First-principles data

[PBEsol+DMFT] Ta10CoIr in C2/m: Sommerfeld coefficient γ = 25.60 mJ/(mol K²)
[PBEsol+DMFT] TaW2Mo in Immm, at 16 GPa: Sommerfeld coefficient γ = 3.504 mJ/(mol K²)
[PBEsol+DMFT] IrNiSn4 in P4/mmm: Sommerfeld coefficient γ = 5.394 mJ/(mol K²)
[PBEsol+DMFT] LaCo3CuC in P6/mmm: Sommerfeld coefficient γ = 15.978 mJ/(mol K²)
[PBEsol+DMFT] Hf2VIn in P4/mmm: Sommerfeld coefficient γ = 17.104 mJ/(mol K²)
[PBEsol+DMFT] CdCrRh2 in P4/mmm: Sommerfeld coefficient γ = 13.628 mJ/(mol K²)
[PBEsol+DMFT] Ta2Nb3Ni in R-3m: Sommerfeld coefficient γ = 20.268 mJ/(mol K²)
[PBEsol+DMFT] Ti4RhAu in P4/mmm: Sommerfeld coefficient γ = 9.000 mJ/(mol K²)
[PBEsol+DMFT] Tl2LiMnH6 in P-3m1, at 6 GPa: Sommerfeld coefficient γ = 46.23 mJ/(mol K²)
[PBEsol+DMFT] IrMoO5 in Amm2, at 6 GPa: Sommerfeld coefficient γ = 4.333 mJ/(mol K²)
[PBEsol+DMFT] RuZn4 in I4/m: Sommerfeld coefficient γ = 6.990 mJ/(mol K²)
[PBEsol+DMFT] Be4FeGe in F-43m: Sommerfeld coefficient γ = 1.644 mJ/(mol K²)
[PBEsol+DMFT] CrRu3 in Pm-3m: Sommerfeld coefficient γ = 14.060 mJ/(mol K²)
[PBEsol+DMFT] lanthanum nickel borocarbide (LaNi2B2C) in I4/mmm: Sommerfeld coefficient γ = 5.400 mJ/(mol K²)
[PBEsol+DMFT] sodium nickel oxide (NaNiO2) in P21/c, [100]–[010] shear strain: +3%: Sommerfeld coefficient γ = 39.668 mJ/(mol K²)
[PBEsol+DMFT] Co3Ni5Al4 in P3m1: Sommerfeld coefficient γ = 64.85 mJ/(mol K²)